First-principles data

| Crystal | Space group | Functional | Fermi-level density of states [per eV per atom] |
|---|---|---|---|
| Y6Al2Sb | Immm | r2SCAN | 0.67 |
| Cu2TlS2 | I4/mmm, no. 139 | r2SCAN | 0.51 |
| In4AgCu | I4/mcm, no. 140 | r2SCAN | 0.33 |
| CoRhIr2 | Cm | r2SCAN | 0.89 |